| compound | symmetry | functional | remark | result |
|---|---|---|---|---|
| InMgCa$_3$ | Cmcm, no. 63 | r²SCAN | - | conventional cell volume 637.0 Å³; number of formula units Z 4 |
| B1 CaS | - | GGA-PBE | - | volume of the unit cell (8 atoms) 186.8 Å³ |
| PbS | P6$_3$/mmc, no. 194 | vdW-DF-cx | - | cell volume (4 atoms) 126.7 Å³ |
| TaSiC$_2$ | R3m, no. 160 | PET-OMat-S (machine-learned potential) | - | unit cell volume (hexagonal axes, 12 atoms) 148.9 Å³ |
| Zn$_3$Ag$_2$SiAs$_4$ | I4$_1$/a, no. 88 | r2SCAN+rVV10 | - | unit cell volume 877.2 Å³; number of atoms in the cell 40; volume per atom 21.93 Å³ |
| K2LaYO4 | P2/m | r²SCAN | - | conventional cell volume 138.4 Å³; number of formula units Z 1 |
| UO$_3$ | P6/mmm, no. 191 | PET-OMat-S (machine-learned potential) | - | conventional cell volume (Z = 1) 54.77 Å³ |
| LuRb$_3$Br$_6$ | P2$_1$/c, no. 14 | GGA-PBE | - | unit cell volume (20 atoms) 813.8 Å³ |
| Nb16N17 | Pmm2 | r²SCAN | - | volume of the unit cell 724.7 Å³; number of atoms in the cell 66 |
| InGa$_2$As$_3$ | P3m1, no. 156 | r²SCAN | - | unit-cell volume 147.8 Å³; number of atoms in the cell 6 |
| In$_3$MgSr$_4$ | R$\bar{3}$m, no. 166 | PET-MAD-S 1.6 (machine-learned potential) | - | unit cell volume (hexagonal axes) 815.9 Å³; number of formula units Z 3; volume per atom 34.00 Å³ |
| SnHfS$_4$ | P$\bar{4}$m2, no. 115 | GGA-PBEsol | - | cell volume (6 atoms) 124.9 Å³ |
| BiLa$_3$O$_6$ | R$\bar{3}$, no. 148 | r2SCAN+D3(BJ)-ATM | - | volume of the conventional unit cell (hexagonal axes) 1081 Å³; number of formula units Z 6 |
| TiLaSi$_2$ | Pmn2$_1$, no. 31 | PET-OMAD-S (machine-learned potential) | - | cell volume (8 atoms) 152.4 Å³; volume per atom 19.05 Å³ |
| SnCuLuS$_3$ | P2$_1$/m, no. 11 | SevenNet-l3i5 (machine-learned potential) | - | unit cell volume (Z = 2) 254.2 Å³ |
| MnIr | I41/amd | r²SCAN | - | conventional cell volume 110.1 Å³; number of formula units Z 4; volume per atom 13.76 Å³ |
| ScGeSe | P4/nmm, no. 129 | GGA-PBEsol | - | cell volume V 113.3 Å³; number of atoms in the cell 6; volume per atom 18.89 Å³ |
| L10 NiCo | - | MEAM (force field) | - | unit cell volume (Z = 1) 22.03 Å³; volume per atom 11.01 Å³ |
| BN | Fmm2, no. 42 | DFT-LDA | - | cell volume V (8 atoms) 70.12 Å³; volume per atom 8.765 Å³ |
| γ-CuI | - | r²SCAN | - | conventional cell volume (Z = 4) 218.5 Å³ |
| Sn$_3$Zn$_2$CdN$_6$ | P2$_1$, no. 4 | r2SCAN+rVV10 | - | volume of the unit cell 336.5 Å³; number of atoms in the cell 24 |
| FeSi-type OsSi | P2$_1$3, no. 198 | r2SCAN+D4 | - | cell volume (8 atoms) 106.8 Å³ |
| Na$_2$O$_2$ | Fddd, no. 70 | r²SCAN | - | cell volume (Z = 8) 366.1 Å³; volume per atom 11.44 Å³ |
| TiZr$_4$Hf$_3$ | Pmm2, no. 25 | r²SCAN | - | unit cell volume 178.2 Å³; number of formula units Z 1; volume per atom 22.28 Å³ |
| Mo$_2$NbO$_8$ | Cm, no. 8 | r2SCAN+U | - | volume of the conventional unit cell (22 atoms) 306.0 Å³; volume per atom 13.91 Å³ |
| SnSi$_3$ | P$\bar{4}$m2, no. 115 | GGA-PBE | - | volume of the unit cell 95.47 Å³; number of atoms in the cell 4 |
| AgTeSe$_2$ | I4/mmm, no. 139 | GGA-PBE | - | volume of the conventional unit cell (Z = 2) 191.8 Å³ |
| CuInSn | Ima2 | HSE | - | cell volume 243.4 Å³; number of atoms in the cell 12 |
| Ti$_2$SrBaO$_6$ | Fm$\bar{3}$m, no. 225 | rev-vdW-DF2 | - | unit cell volume (40 atoms) 503.0 Å³ |
| Ta$_2$SrBaO$_6$ | P4/mmm, no. 123 | HSE | - | unit-cell volume 133.1 Å³; number of formula units Z 1 |
| PtBaGe$_3$ | I4mm, no. 107 | OFR2 | - | unit cell volume 212.1 Å³; number of atoms in the cell 10; volume per atom 21.21 Å³ |
| NbPtZn | Cmcm | MACE-MPA-0 (machine-learned potential) | doubtful: it relaxed to a cell whose proportions differ from the given one's by over 8% | unit cell volume 196.4 Å³; number of atoms in the cell 12 |